Within DFT (r2SCAN), SrLaAu3 (Cmcm) is found to have a K_0 of 61 GPa.
Within r2SCAN+rVV10, K2InPuBr6 (P21/c) is found to have a Pu atomic magnetic moment μ(Pu) of 4.80 μ_B.
AlPdZn₂ (P6₃/mmc) was studied in hybrid DFT (HSE06) (remark: doubtful: it includes the strain energy of another functional's geometry), where its E_form equals -0.50 eV atom⁻¹.
InGa7Te3Se5 (P3m1) (-3% biaxial strain in the (0001) plane) was studied in GW (G0W0 from r2SCAN), where its calculated direct band gap equals 1.254 eV.
Within DFT (r2SCAN), TiAgIn (Cmcm) is found to have a ρλ figure of merit along the worst transport axis of 47.6 ×10⁻¹⁶ Ω m².
Within DFT (PBEsol), Cd₂CuP₂Pd (P6̄m2) is found to have a lowest optical phonon frequency at Γ (imaginary shown as negative) of -81.76 cm^-1.
Al₃As₂GaSb₂ (Cm) was studied in hybrid DFT (HSE06), where its calculated band gap equals 1.11 eV.
Ta2RhAu (Pmmm) was studied in DFT (r2SCAN), where its per-atom electron population of the occupied Ta(5d) states equals 4.0, its barycentre of the filled part of the Ta 5d band referenced to the Fermi energy equals -2.45 eV, its per-atom electron population of the occupied Rh(4d) states equals 8.2, its barycentre of the filled part of the Rh 4d band referenced to the Fermi energy equals -3.03 eV, its per-atom electron population of the occupied Au(5d) states equals 9.4 and its barycentre of the filled part of the Au 5d band referenced to the Fermi energy equals -5.71 eV.